Computed values

According to r2SCAN+U+rVV10, AuBr$_{6}$Cs$_{2}$Mn [I4/mmm] has a distance between the nearest manganese and bromine atoms of 2.51 angstrom, a distance between the nearest gold and bromine atoms of 2.59 angstrom and a distance between the nearest cesium and bromine atoms of 3.77 angstrom.
According to r2SCAN+U+rVV10, AgBr$_{13}$Mo$_{6}$ [P-1] has a distance between the nearest molybdenum and bromine atoms of 2.58 angstrom and a distance between the nearest silver and bromine atoms of 2.65 angstrom.